Within r²SCAN+rVV10 shifted to the HSE06 gap, RbAuH in Cmmm is found to have a calculated absorption onset relative to the band gap of 0.85 eV, a threshold energy for direct absorption of 10 per micrometer of 2.83 eV, an optical absorption coefficient for vertical transitions at a wavelength of 589 nm of 2.6 per μm and a maximum theoretical PV efficiency for a 0.5-micrometer-thick absorber (direct absorption only) of 10.7 %.
Within r2SCAN, RhCo₃N in Pm3̄m is found to have a volume of 11 Å³ per atom.